First-principles data

Compound  Space group  Case  Method  Remark  Result
AcScO3  Imma  -  r2SCAN  -  nearest-neighbour bond length d(Sc–O) 2.09 Å; nearest-neighbour bond length d(Ac–O) 2.48 Å
amorphous Sn47Ga22In22W9 oxide  -  -  r2SCAN+rVV10  a learned potential made the glass; this method failed its lab check; its conductivities tend to be low  AF thermal conductivity at 300 K 0.786 W m⁻¹ K⁻¹; thermal diffusivity (300 K) 0.321 mm²/s
MgSb2  Immm  -  r2SCAN+rVV10  -  resistivity–mean free path product along the worst axis 19.5 ×10⁻¹⁶ Ω m²
CuSbAs₂  I-42d  Bi-on-Sb substitution, 1 in every 8 substituted  r2SCAN  -  cell length a 5.776 Å; lattice parameter c 11.69 Å; ⟨dNN⟩ (dopant site, 4-fold coordination) 2.761 Å; relative change in mean atomic volume 0.668 %
Mg4CoZn  I4/mcm  -  r2SCAN+SOC  -  orbital magnetic moment of cobalt with spins along c 0.080 μ_B; m_orb(Co) for M ∥ a 0.080 μ_B
HfNbSi₂P₂  P4mm  -  r2SCAN  -  absorptive part ε2 of the interband dielectric function averaged from 800 to 2500 nm 17
CuC10N2H6Br6  P-1  -  r2SCAN+rVV10  -  effective mass of electrons 23.00 m0
InSbTe₃  P2₁/m  -  r2SCAN+rVV10  -  C46 1.3 GPa
Fe₃Ni₄  I4/mmm  -  r2SCAN  -  interband imaginary permittivity ε″ at 3 eV 15; interband imaginary permittivity ε″ at 5 eV 5.7
bilayer with GaSe on top of GaGeTe  -  -  HSE06 with r2SCAN's spin-orbit shift  -  computed bandgap of GaGeTe 1.585 eV; computed bandgap of GaSe 2.983 eV
C₁₂H₆F₄  P-1  -  r2SCAN+rVV10 shifted to the HSE06 gap  -  long-wavelength refractive index 1.87; ion-clamped dielectric constant 3.50; index of refraction n for 589 nm light 1.98; optical birefringence (λ → ∞) 0.846; double refraction for 589 nm light 1.047; optical absorption edge at 1 μm⁻¹ (direct transitions only) 3.57 eV
hexagonal CdSe(10-10) grown on cubic CdS(111)A  -  -  r2SCAN+rVV10 with HSE06 band edges  -  barrier height for holes going from CdSe to CdS 0.61 eV; barrier height for electrons going from CdS to CdSe -0.04 eV
Ba2ZrTiO6  Fm-3m  N on O's site, in the growth that favours it most  r2SCAN with HSE06 band edges  -  E_form (EF at midgap) 1.99 eV
MnPuF₆·3H₂O  Cc  -  r2SCAN+U  -  Bader partial charge averaged over Mn sites 1.68 e; Bader partial charge averaged over Pu sites 2.81 e; Bader partial charge averaged over O sites -1.26 e; Bader partial charge averaged over H sites 0.64 e; Bader partial charge averaged over F sites -0.76 e
Rb₃AuGe₄  Pmmn  P-on-Ge substitution, 4f position, fractional coordinates 0.55, 0.25, 0.56, optimal growth conditions for forming this defect  r2SCAN with HSE06 band edges  further charges may be stable  formation energy E_f of the defect with charge +1 for a Fermi level at the top of the valence band -0.23 eV
BaZrN2  P4/nmm  -  r2SCAN  -  r2SCAN-BTE phonon thermal conductivity at 300 K, maximised over all directions 5.69 W m⁻¹ K⁻¹
KCuCoSe₃  P2₁/m  -  r2SCAN  -  Fermi-level DOS projected onto Cu 3d orbitals (per eV per Cu atom) 0.49; Fermi-level DOS projected onto Co 3d orbitals (per eV per Co atom) 0.78; Fermi-level DOS projected onto Se 4p orbitals (per eV per Se atom) 0.54
SnSeO5  C2/c  -  CHGNet 0.3.0 (machine-learned potential)  -  atomic volume 15 A^3/atom
CaCl₂·4H₂O  P2₁/c  -  r2SCAN+rVV10 shifted to the HSE06 gap  -  refractive index at 589 nm for light polarized along b 1.51; refractive index at 589 nm at 16° to the c axis 1.55; principal refractive index at 589 nm (36° from a) 1.55
PuVF6  P-1  -  r2SCAN+U  -  spacing between the uppermost valence band and the next one of like spin 0.08 eV
Nb₄VC₅  C2/m  (110) surface, t_film = 8.8 Å  r2SCAN  -  specific surface energy 3.2 J/m2
MgCd2Se2S  Cmc21  (110) surface, ending in MgCdSeS over MgCdSeS, from the bulk band edges  HSE06  -  conduction band minimum below the vacuum level 4.2 eV
RbYS2  R-3m  Cl on S's site, in the growth that favours it most  r2SCAN+rVV10 with HSE06 band edges  -  formation energy E_f of the defect with charge +1 for a Fermi level at the top of the valence band -2.03 eV; formation energy E_f of the defect with charge 0 for a Fermi level at the top of the valence band 1.17 eV
sulvanite Cu₃VS₄  -  vanadium interstitial, in the growth regime where the defect forms most readily  r2SCAN with HSE06 band edges  -  formation energy E_f of the defect with charge 0 for a Fermi level at the top of the valence band 2.82 eV
HfGe₂O₆  C2/c  Al-on-Hf substitution  DD-RSH-CAM  -  (+/0) defect level above the top of the valence band 2.54 eV; donor ionization energy (+/0) 5.60 eV; acceptor ionization energy (0/-) 2.88 eV; (0/-) defect level below the bottom of the conduction band 5.26 eV
Mg2Pd5ZnB2  P4/mbm  -  r2SCAN  -  interband imaginary permittivity ε″ at 3 eV 6.7; interband imaginary permittivity ε″ at 5 eV 7.0
orthorhombic zirconium molybdate  -  -  r2SCAN  -  total (electronic + ionic) dielectric constant 12
Ca₂Au₃Bi  Pmm2  -  r2SCAN  -  VLT (10 nm film) 34 %; width of the hyperbolic region 0.00 eV; absorptive part ε2 of the interband dielectric function averaged from 800 to 2500 nm 12
Cs2TiCl4Br2  C2/m  -  r2SCAN  doubtful  reciprocal of the direction-averaged inverse hole effective mass 2.829 m0
CuNbO₃  C2/m  neutral Cu vacancy, Wyckoff site 4g, x = 0, y = 0.15, z = 0, copper-rich environment  r2SCAN  -  unrelaxed defect formation energy 1.10 eV
CuS(0001) deposited on AuSn₄(001)  -  -  r2SCAN+rVV10  -  separation work 0.920 J/m2; shortest interatomic distance across the interface 2.62 Å; contact potential Vc 1.43 eV
KHgRuBr6  P312  -  r2SCAN+rVV10  -  spacing between the uppermost valence band and the next one of like spin 0.06 eV